half-Heusler HfPtGe [F-43m], +2.4% uniaxial strain along [001] | PET-OMAD-S (machine-learned potential) (remark: without LO-TO splitting) | highest phonon wavenumber at q = 0 (without LO–TO splitting): 182 1/cm
AsDyS [Pnma, #62] | DFT (r2SCAN) | absorption cross section per unit volume of a small sphere in water from 400 to 700 nm: 15 μm²/μm³ | absorption cross section per unit volume of a small sphere in water from 700 to 1350 nm: 3.3 μm²/μm³
In6TeO12 [R-3], C on O's site, site 18f at 0.03 0.18 0.88 | r2SCAN with HSE06 band edges (remark: further charges may be stable) | (4+/3+) transition level above the valence band: 2.65 eV | (4+/3+) transition level below the conduction band: 0.22 eV | (3+/2+) triple donor level above the valence band: 2.75 eV | (3+/2+) triple donor level below the conduction band: 0.12 eV | (2+/1+) double donor level above the valence band: 2.81 eV | (2+/1+) double donor level below the conduction band: 0.06 eV
MgHg3S4 [P-43m], Ce on Hg's site, in the growth that favours it most | r2SCAN+rVV10 with HSE06 band edges (remark: further charges may be stable) | formation energy (charge +2, Fermi level at VBM): -0.06 eV | formation energy (charge +1, Fermi level at VBM): 0.21 eV
Ca₂Se₄Si [Pnma, #62], Al incorporated on the Si sublattice, in the growth regime where the defect forms most readily | r2SCAN+rVV10 with HSE06 band edges (remark: further charges may be stable) | formation energy (charge +1, Fermi level at VBM): 1.18 eV | formation energy (charge 0, Fermi level at VBM): 1.05 eV | formation energy (charge -1, Fermi level at VBM): 1.78 eV
CaMg2Bi2 [P-3m1], O on Bi's site | r2SCAN+rVV10 with HSE06 band edges | zero-phonon line for electron capture in charge state +1: 0.59 eV | lattice reorganization energy λ (e⁻ capture, initial q = +1): 0.23 eV | average phonon energy for electron capture in charge state +1: 27 meV | lower bound to the Huang-Rhys S factor for electron capture at a centre in charge state +1: 8.4 | classical energy barrier to non-radiative electron capture by the defect in charge state +1: 0.14 eV | luminescence peak if a centre of charge +1 captures an electron radiatively: 0.36 eV
CdMgSeTe [I2₁2₁2₁, #24], positive charge carriers (holes) | HSE06 + SOC | Seebeck coefficient at 600 K and a carrier concentration of 1e+18 cm⁻³: 601 μV/K | Seebeck coefficient at 600 K and a carrier concentration of 1e+19 cm⁻³: 406 μV/K | Seebeck coefficient at 600 K and a carrier concentration of 1e+20 cm⁻³: 234 μV/K | Seebeck coefficient at 600 K and a carrier concentration of 1e+21 cm⁻³: 112 μV/K
P4/nmm BaHCl(001) on Ia-3 In2O3(100) | r2SCAN+rVV10 | work of separation: 0.72 J/m² | closest atomic contact across the interface: 2.45 Å | dipole-induced potential shift at the interface: -0.82 eV